optB88-vdW predicts that fluorite-type SrCl2 (Fm-3m) (-3% isotropic strain within the (001) plane) has an E(ε) − E(0) of 13.82 meV per atom and an average in-plane stress (σ_xx + σ_yy)/2 (tensile > 0) of -2.697 GPa.

r2SCAN0 predicts that rhombohedral Mg15PdSi8O32 (R-3m) (remark: the magnetic order is undecided) has a largest local moment of 1.36 Bohr magnetons and a magnetic polarization J of 0.04 T.

r2SCAN+rVV10 predicts that Rb2PbGeBr6 (P21/c) has a principal component of the electric field gradient at the rubidium site of -1.29 ×10²¹ V/m², a Rb quadrupolar asymmetry parameter η_Q of 0.29, a magnitude of C_Q(Rb) of 4.17 MHz, a highest pure quadrupole resonance frequency of rubidium of 2.11 MHz, a principal component of the electric field gradient at the lead site of 2.15 ×10²¹ V/m² and a Pb quadrupolar asymmetry parameter η_Q of 0.27.

r²SCAN predicts that orthorhombic Na2TmWO4(PO4) (Ibca) has an E(VB) − E(VB−1) of 0.00 eV.

r2SCAN + spin-orbit coupling gives orthorhombic PbPdO2 (Imma) (remark: The undoped crystal's own electrons and holes change the coefficient by 10 μV/K or more up to 10¹⁹ per cm³ at 300 K, up to 10²⁰ at 600 K and up to 10²⁰ at 900 K, and the second set's often at heavier doping and lower temperature too. Those values hang on the overlap, and on giving electrons and holes the same relaxation time. r2SCAN can close a real gap. HSE06 gives these bands a gap of 0.94 eV) a relaxation-time-normalized electrical conductivity of the undoped crystal parallel to the a axis at 300 K of 1.2 ×10¹⁸ per Ω m s, a relaxation-time-normalized electrical conductivity of the undoped crystal parallel to the a axis at 600 K of 2.8 ×10¹⁸ per Ω m s, a relaxation-time-normalized electrical conductivity of the undoped crystal parallel to the a axis at 900 K of 4.8 ×10¹⁸ per Ω m s, an intrinsic b-axis conductivity normalised by the relaxation time τ at 300 K of 0.88 ×10¹⁸ per Ω m s, an intrinsic b-axis conductivity normalised by the relaxation time τ at 600 K of 2.5 ×10¹⁸ per Ω m s and an intrinsic b-axis conductivity normalised by the relaxation time τ at 900 K of 5.0 ×10¹⁸ per Ω m s.

r²SCAN gives orthorhombic ZrAsSe (Immm) a ΔH_f of -1.29 eV atom⁻¹.

r2SCAN+rVV10 predicts that Bi3InSe6 (R3m) has a linear pressure coefficient of E_g of -126 meV/GPa, a calculated band gap volume deformation potential of 3.86 eV, a calculated direct-gap volume deformation potential a_V of 3.86 eV and a K of 30.6 GPa.

HSEsol predicts that cubic CsPbCl3 (Pm-3m) has a calculated direct gap E_g^dir of 2.52 eV.

r2SCAN+rVV10 predicts that monoclinic HfRe2S3Se2Te (Cm) ((001) plane strained biaxially by -2.4%, remaining dimensions unchanged) has a hole conductivity effective mass (directional harmonic mean) of 1.498 m_0 and an average in-plane stress (σ_xx + σ_yy)/2 (tensile > 0) of -5.583 GPa.

r²SCAN gives monoclinic Ag3Ga8Al2 (C2/m) a reflectance (λ = 450 nm) of 78 %, a reflectance (λ = 550 nm) of 77 %, a reflectance (λ = 633 nm) of 78 % and a reflectance (λ = 650 nm) of 78 %.

GGA-PBEsol gives orthorhombic Si5Sn (Cmmm) an electronic density of states near the Fermi level (within about 0.2 eV) of 0.469 states/eV per atom.

r²SCAN predicts that ζ′-Ag2Ga has an elastic constant C11 of 143 GPa, an elastic constant C12 of 79.1 GPa, an elastic constant C13 of 70.9 GPa, an elastic constant C33 of 148 GPa and an elastic constant C44 of 20.1 GPa.

r²SCAN gives K2Li14Pb3O14 (Immm) a bulk modulus B of 79 GPa.

SevenNet-0 (machine-learned potential) predicts that monoclinic KSbF4 (C2) has a lowest zone-centre optic mode frequency (negative when imaginary) of 36.81 cm⁻¹.

r²SCAN predicts that a (0 0 1)-oriented orthorhombic Ta6Mo5Mn surface (Immm) has a vacuum work function of 4.70 eV.

r²SCAN predicts that tetragonal Ba2Pt3InSn4 (P-4m2) has a ρλ figure of merit along the worst transport axis of 33.2 ×10⁻¹⁶ Ω m².

r²SCAN predicts that monoclinic BaBiO2(NO3) (Cm) has a number of 2p electrons per nitrogen atom in filled states of 1.8, a normalized first moment of the occupied N 2p projected density of states about the VBM of -8.99 eV, a number of 2p electrons per oxygen atom in filled states of 4.8 and a normalized first moment of the occupied O 2p projected density of states about the VBM of -3.25 eV.

HSEsol predicts that monoclinic Ca2UO5 (P21/c) has a calculated E_g of 4.15 eV.

r2SCAN+DMFT at 600 K with a fixed double counting, paramagnetic gives monoclinic TlCr3S5 (C2/m) a largest instantaneous local magnetic moment along one axis from DMFT of 3.25 Bohr magnetons and a DMFT long-time local moment along one axis in the paramagnetic state, maximum over sites of 3.00 Bohr magnetons.

r2SCAN+rVV10 predicts that orthorhombic CaAl2Se4 (Cccm) (for T = 300 K) has a lattice thermal conductivity along the a axis of 3.9 W/m·K, a lattice contribution to the b-axis thermal conductivity of 1.5 W/m·K and a κ_lat (c axis) of 1.6 W/m·K.

HSE predicts that B7NP6 (I-4m2) (-1.2% uniaxial strain along [001]) has a calculated direct gap E_g,dir of 1.235 eV, an E(ε) − E(0) of 1.796 meV per atom and a uniaxial stress (tension positive) of -4.358 GPa.

r²SCAN gives hexagonal Gd3CoAl3Ge2 (P-62m) a ΔH_f of -0.72 eV atom⁻¹.

r²SCAN predicts that Lu2S3 (R-3c) has an average self-force constant of Lu of 138 N/m and an average self-force constant of S of 115 N/m.

r2SCAN+rVV10 predicts that orthorhombic Cs2CdTe2 (Ibam) has a hole effective mass along a of 1.1 m_0, a m_h* along c of 1.8 m_0 and a hole eff. mass (b direction) of 9.4 m_0.